First-principles data

[spin-polarised G0W0@r²SCAN (with r²SCAN+U's spin-orbit coupling added)] MgCrF6 (R-3), start: r²SCAN: exchange splitting of the conduction band edge from G0W0 on top of r2SCAN including spin-orbit coupling = 1.34 eV, onset of unoccupied d states measured from the conduction band bottom (G0W0+SOC, r2SCAN starting point) = 0.00 eV